crystal & symmetry & theory & remark & result \\
\hline
CuInSb & I4mm & r2SCAN+D3(BJ) & - & density of states within about 0.2 eV of the Fermi level 0.380 states/eV per atom; mean Fermi velocity 9.852 10⁵ m/s \\
ordered In0.75Ga0.25P0.75As0.25 & No. 8 & PET-MAD-S 1.6 (machine-learned potential) & - & lowest optical phonon at the zone centre (negative if imaginary) 52.60 cm⁻¹ \\
interface of KTaxNb1−xO3 (x = 0.25) with YLuO3 grown on PrScO3(001) & - & a dielectric-dependent hybrid with spin–orbit coupling & this method failed a lab check: barrier for electrons & electron barrier from the first layer into the second 3.603 eV \\
Cs2MgMnCl6 & No. 225 & r2SCAN with spin–orbit coupling & - & magnetic anisotropy constant -0.011 MJ/m³; magnetic anisotropy energy -0.018 meV per magnetic atom \\
Sr6AgIn3 & No. 11 & DFT-r2SCAN & - & plasma frequency 1.46 eV; rms Fermi velocity 3.03 ×10⁵ m/s; resistivity times mean free path 75.0 ×10⁻¹⁶ Ω m²; lowest plasma frequency 1.02 eV; highest plasma frequency 1.95 eV; resistivity times mean free path along best axis 46.0 ×10⁻¹⁶ Ω m² \\
LaMgPdAg & R3m & DFT-r2SCAN & - & volume 23.0 Å³ per atom \\
La4MgIn12 & Im-3m & DFT-r2SCAN & metallic, and in good metals electrons carry most of the heat & bulk over shear modulus 2.30; longitudinal sound speed 3.49 km/s; transverse sound speed 1.83 km/s; mean sound speed 2.05 km/s; Debye temperature 203 K; minimum lattice thermal conductivity 0.44 W/(m K) \\
Na2CuZnF8 & No. 65 & DFT-r2SCAN & - & states at the Fermi level 0.40 per eV per atom \\
NiCu3 & No. 12 & DFT-r2SCAN & - & unscreened plasma energy of free electrons 6.28 eV; least unscreened plasma energy over polarisations 6.08 eV; lowest plasmon 10.62 eV; plasmonic quality −ε1/ε2 at 633 nm 0.59; sunlight absorbed by an opaque piece 31 %; daylight through a 10 nm film 26 % \\
Rb2SeCl4I2 & I4/mmm & DFT-r2SCAN & - & volume 33.5 Å³ per atom \\
α-Nb2C & No. 62 & DFT-r2SCAN & - & mean on site force constant (Nb) 271 N/m; mean on site force constant (C) 256 N/m \\
Cs2BaUSe4 & P2/m & r2SCAN+rVV10 & - & theoretical band gap 0.55 eV \\